Na2CuRhCl6 in R3 | r2SCAN+D3(BJ) | unit cell volume (hexagonal axes) 654.1 Å³ | number of atoms in the cell 30 | volume per atom 21.80 Å³
ordered Pt2Ge0.5Si0.5 in C2/m, No. 12 | DFT-PBE | unit cell volume (12 atoms) 197.7 Å³ | volume per atom 16.47 Å³
AgGaTeS in Cc | HSEsol | unit cell volume 400.2 Å³ | number of atoms in the cell 16 | volume per atom 25.01 Å³
Bi2ZnB2O7 in Pba2, No. 32 | SCAN | unit cell volume 580.8 Å³ | number of atoms in the cell 48 | volume per atom 12.10 Å³
VMoB2 in Amm2, No. 38 | DFT-r2SCAN | unit cell volume 77.20 Å³ | number of formula units Z 2
Be4SO3 in P-43m | DFT-PBEsol | unit cell volume (8 atoms) 68.33 Å³
La2AsSe in C2/c | DFT-r2SCAN | unit cell volume 932.4 Å³ | number of formula units Z 8
Rb6AgCl5 in C2/m, No. 12 | r2SCAN+rVV10 | unit cell volume 876.7 Å³ | number of formula units Z 2
Al2Cu in P-3m1, No. 164 | DFT-PBEsol | unit cell volume 86.47 Å³ | number of formula units Z 2
Au2Al3 in P-3m1, No. 164 | DFT-r2SCAN | unit cell volume (Z = 1) 88.19 Å³
B1 YS | DFT-r2SCAN | unit cell volume 168.7 Å³ | number of formula units Z 4 | volume per atom 21.09 Å³
PbSnTe2 in R-3m, No. 166 | PET-OMat-S (machine-learned potential) | unit cell volume (hexagonal axes) 820.1 Å³ | number of atoms in the cell 24